Calculated properties

With PBE, we obtain for FeF3 (Fd-3m) a total magnetic moment of 0.00 μB per formula unit. With r2SCAN+U, we obtain for MoCaF6 (P4/mnc, tetragonal) (remark: the magnetic order is undecided) a total spin moment of 2.0 μB/formula unit. Calculations on SrAg (Pnma) with r2SCAN yield a magnetic moment of 0.00 μB per formula unit. Calculations on IrLa3O7 (Cmcm, orthorhombic) with BLYP (remark: other calculations of this phase find no net moment) yield a total magnetic moment of 1.62 μB/formula unit. With PBEsol, we obtain for WAsBr (Pnma) a magnetic moment of 0.00 μB per formula unit. With r2SCAN, we obtain for W6BaO12 (R-3, rhombohedral) a total spin moment per formula unit of 0.00 μB. Calculations on Tl23CuMg4Cl32 (Cmmm) with HSEsol yield a net magnetic moment of 0.00 μB per formula unit. With r2SCAN, we obtain for Li2Ti6H7 (Fm-3m) a total spin moment of 2.69 μB per formula unit. Calculations on CrNbSe2 (P-6m2, hexagonal) with PBEsol (remark: not the ground state) yield a net moment per formula unit of 4.20 μB. With r2SCAN+D4, we obtain for BiSb3O4Br4 (Amm2) a magnetic moment of 0.00 μB per formula unit. With r2SCAN, we obtain for Sn4CsS8 (R-3m, rhombohedral) a total magnetization per formula unit of 0.00 μ_B. With r2SCAN+U, we obtain for Mn2O4H (Pmc21, orthorhombic) a total magnetic moment of 0.00 μB/formula unit. Calculations on NbLi3S4 (P-43m, cubic) with r2SCAN yield a total magnetic moment of 0.00 μB per formula unit. Calculations on Pt4Ir2Rh (R-3m, rhombohedral) with r2SCAN yield a magnetic moment of 0.00 μB/formula unit. With r2SCAN+U, we obtain for Ag5Cr2F12 (C2/m) a total spin moment per formula unit of 0.00 μB. Calculations on HgTa4C2PS2 (P-6m2, hexagonal) with r2SCAN yield a magnetic moment of 0.00 μB per formula unit. Calculations on SrZr2O5 (P-3) with r2SCAN yield a total spin moment per formula unit of 0.00 μB. Calculations on BiPb3 (Pm-3m, cubic) with r2SCAN yield a net moment of 0.00 μB/formula unit. With HSE06, we obtain for chalcopyrite AgAlSe2 (I-42d) a net moment per formula unit of 0.00 μB. Calculations on Mn2CuAuSb2 (Cm, monoclinic) with RPBE yield a total magnetic moment of 0.00 μB/formula unit. Calculations on ScBi2LuO8 (C2/c, monoclinic) with r2SCAN yield a magnetic moment of 0.00 μB per formula unit. With HLE17, we obtain for Bi2CuFeO6 (R3, rhombohedral) (remark: not the ground state) a total magnetic moment per formula unit of 3.0 μB. With r2SCAN+U, we obtain for CoLi2Cs2O4 (P-1, triclinic) a total magnetization per formula unit of 0.00 μ_B. Calculations on ScMg3N3 (P63/mcm, hexagonal) with r2SCAN yield a magnetic moment per formula unit of 0.00 μB. With r2SCAN+rVV10, we obtain for PaCsF6 (Cmme, orthorhombic) a total magnetic moment per formula unit of 0.00 μB. With r2SCAN, we obtain for MoCsBr4 (P21/c, monoclinic) a magnetic moment of 0.00 μB per formula unit. With r2SCAN, we obtain for RuHfSr2O6 (P4/mmm, tetragonal) (remark: another spin order may be lower) a total magnetic moment of 2.05 μB/formula unit. With PBE, we obtain for Bi2MnHf5 (I4/mcm, tetragonal) a total spin moment per formula unit of 0.00 μB. With r2SCAN+rVV10, we obtain for (H3O)8NiSn3(Cl2)Cl22·32H2O (P1, triclinic) (remark: the magnetic order is undecided) a magnetic moment per formula unit of 2.00 μB. With r2SCAN+rVV10, we obtain for CdCaPCl (P-3m1, trigonal) a net magnetic moment of 0.00 μB per formula unit. With r2SCAN+rVV10, we obtain for HgMnS2 (P-4m2) a magnetic moment of 0.00 μB per formula unit. With r2SCAN, we obtain for GaMg2PN4 (Pc, monoclinic) a total magnetic moment per formula unit of 0.00 μB.